When Ba3Y2WO9 (space group P-3m1) is calculated with DFT (r2SCAN), the convex hull distance ΔE_hull is 0.0 meV per atom, the cohesive energy per atom is 6.46 eV atom⁻¹, the density ρ is 6.54 g/cm3 and the energy of formation including the spin-orbit interaction is -3.263 eV atom⁻¹.
When Fe1 Mg1 O4 Sc1 (space group #74) is calculated with r2SCAN+U, the convex hull distance ΔE_hull is 48 meV per atom and the density ρ is 4.03 g/cm3.